| compound | symmetry | case | method | remark | result |
|---|---|---|---|---|---|
| monoclinic ZrO2 | P21/c | O vacancy | PBE0 | at or just beyond a band edge in HSE06 | ε(1−/2−) − Ev 5.69 eV; Ec − ε(1−/2−) 0.28 eV |
| pyrite-type MgTe2 | - | I atom occupying a Te lattice site | HSE06 | - | ε(1+/0) − Ev 0.51 eV; Ec − ε(1+/0) 1.31 eV; ε(0/1−) − Ev 1.09 eV; Ec − ε(0/1−) 0.73 eV |
| hexagonal La2O3 | - | Ca atom occupying a La lattice site | r2SCAN with HSE06 band edges | further charges may be stable | ε(1+/1−) − Ev 1.01 eV; Ec − ε(1+/1−) 4.28 eV |
| tetragonal Mg2CdZnS4 | I-42m | S vacancy defect | r2SCAN with HSE06 band edges | - | ε(2+/0) − Ev 1.77 eV; Ec − ε(2+/0) 1.68 eV |
| Sr2YAlTe5 | Cmc21 | Al vacancy | r2SCAN+rVV10 with HSE06 band edges | - | ε(2−/3−) − Ev 1.22 eV; Ec − ε(2−/3−) 0.54 eV |
| monoclinic Ba2BiSbO6 | - | La atom occupying a Ba lattice site | r2SCAN with HSE06 band edges | - | ε(1+/1−) − Ev 2.60 eV |
| cubic PoO2 | Fm-3m | H interstitial | r2SCAN with HSE06 band edges | - | ε(1+/1−) − Ev 2.34 eV; Ec − ε(1+/1−) 0.24 eV |
| tetragonal Li8N2Te | I41md | Te self-interstitial | HSE06 | further charges may be stable | ε(1−/2−) − Ev 2.23 eV; Ec − ε(1−/2−) 1.16 eV |
| BaSrCu2Se2F2 | P4mm | Se vacancy, site 1a at 0 0 0.5 | r2SCAN with HSE06 band edges | - | ε(2+/0) − Ev 0.49 eV; Ec − ε(2+/0) 2.03 eV; ε(0/1−) − Ev 2.33 eV; Ec − ε(0/1−) 0.20 eV; ε(1−/2−) − Ev 2.42 eV; Ec − ε(1−/2−) 0.11 eV |
| tetragonal CaMg3SiN4 | I41/a | N vacancy defect, Wyckoff site 16f, x = 0.1, y = 0.42, z = 0.45 | HSE06 | further charges may be stable | ε(0/1−) − Ev 3.63 eV; Ec − ε(0/1−) 0.07 eV |
| tetragonal LaCuOS | P4/nmm | Zr atom occupying a La lattice site | DD-RSH-CAM | - | ε(1+/0) − Ev 2.03 eV; Ec − ε(1+/0) 1.51 eV; ε(0/1−) − Ev 2.53 eV; Ec − ε(0/1−) 1.02 eV |
| cubic Na3SbO3 | I-43m | Sb self-interstitial | HSE06 | further charges may be stable | ε(1+/0) − Ev 2.10 eV; Ec − ε(1+/0) 1.99 eV; ε(0/1−) − Ev 2.48 eV; Ec − ε(0/1−) 1.61 eV |
| O3-NaRhO2 | R-3m | interstitial Rh | DD-RSH-CAM | - | ε(2+/1+) − Ev 0.86 eV; Ec − ε(2+/1+) 3.50 eV; ε(1+/0) − Ev 2.58 eV; Ec − ε(1+/0) 1.77 eV; ε(0/1−) − Ev 4.12 eV; Ec − ε(0/1−) 0.24 eV |
| 3R-InSe | - | Cl atom occupying a Se lattice site, site 3a: 0 0 0.28 | r2SCAN+rVV10 with HSE06 band edges | - | ε(1+/0) − Ev 1.13 eV; Ec − ε(1+/0) 0.02 eV; ε(0/1−) − Ev 1.14 eV; Ec − ε(0/1−) 0.01 eV |
| Cu2CdGeTe3S | Cm | Dy on Cd's site | HSE06 | 4f levels left out | ε(1+/0) − Ev 0.74 eV; Ec − ε(1+/0) 0.02 eV |
| chalcopyrite ZnSiP2 | I-42d | Al atom occupying a Si lattice site | r2SCAN with HSE06 band edges | - | ε(0/1−) − Ev 0.04 eV; Ec − ε(0/1−) 1.94 eV |
| monoclinic Mg2Cd2Te3Se | C2 | antisite Te on the Se sublattice | DD-RSH-CAM | further charges may be stable | ε(2+/0) − Ev 0.07 eV; Ec − ε(2+/0) 2.81 eV |
| parascandolaite (KMgF3) | - | F self-interstitial | DD-RSH-CAM | - | ε(1+/0) − Ev 2.31 eV; Ec − ε(1+/0) 11.72 eV; ε(0/1−) − Ev 6.15 eV; Ec − ε(0/1−) 7.88 eV |
| SrCu2GeS4 | P3221 | Cu on Ge's site | r2SCAN with HSE06 band edges | - | ε(2−/3−) − Ev 2.06 eV; Ec − ε(2−/3−) 0.33 eV |
| triclinic BaAg2SnSeS3 | P1 | Al atom occupying a Sn lattice site | HSE06 | - | ε(0/1−) − Ev 0.04 eV; Ec − ε(0/1−) 1.17 eV |
| orthorhombic Ba2Sn | Pnma | In atom occupying a Sn lattice site | r2SCAN with HSE06 band edges | - | ε(1+/0) − Ev 0.03 eV; Ec − ε(1+/0) 0.33 eV; ε(0/1−) − Ev 0.31 eV; Ec − ε(0/1−) 0.06 eV |
| wurtzite InAs | - | Sn atom occupying an In lattice site | r2SCAN+rVV10 with HSE06 band edges | - | ε(1+/0) − Ev 0.46 eV; Ec − ε(1+/0) 0.00 eV |
| 4H-SiC | P63mc | Al on Si's site next to interstitial C | HSE06 | - | ε(3+/1+) − Ev 0.13 eV; Ec − ε(3+/1+) 3.01 eV; ε(1+/0) − Ev 1.50 eV; Ec − ε(1+/0) 1.64 eV; ε(0/1−) − Ev 2.03 eV; Ec − ε(0/1−) 1.11 eV |
| triclinic CsCa(N3)3·H2O | P-1 | F atom occupying an O lattice site | HSE06 | - | ε(1+/1−) − Ev 2.49 eV; Ec − ε(1+/1−) 2.92 eV |